DFT results

Task: estimate the hybrid DFT (HSE06) result for L12 Ni<sub>3</sub>Ge [Pm-3m, No. 221].
Answer: conventional cell volume 43.95 Å³, number of formula units Z 1 and volume per atom 10.99 Å³